r2SCAN + SOC run on rhombohedral TiCr₃Mg₂S₈ (space group No. 166) finished: μ₀M_spin = 0.43 T
r2SCAN + SOC run on tetragonal Cu₂Pd₃Fe (space group No. 123) finished: μ₀M_spin = 0.57 T